At the r2SCAN meta-GGA level, ZrMnZn11 (space group C2/m, No. 12) shows an energy above the hull (EAH) of 23 meV/atom, an atomization energy per atom of 2.08 eV/atom, a DOS at EF of 0.25 per eV per atom, a bare Sommerfeld coefficient of 7.7 mJ/(mol K²) and a crystallographic density Dx of 7.52 g/cm³.